Simulation summary

formula, symmetry, theory, result
GeS₃Zn, R-3, DFT-r2SCAN, unit cell volume (hexagonal axes) 592.4 Å³; number of atoms in the cell 30
MnIrB, Amm2, DFT-r2SCAN, conventional cell volume 482.6 Å³; number of formula units Z 14; volume per atom 11.49 Å³
Mg₃Se₄Zn, Pmn2₁, r2SCAN+rVV10, unit cell volume (16 atoms) 402.2 Å³
BKS₃Tl₂, P2₁/m, r2SCAN+rVV10, unit cell volume 346.1 Å³; number of formula units Z 2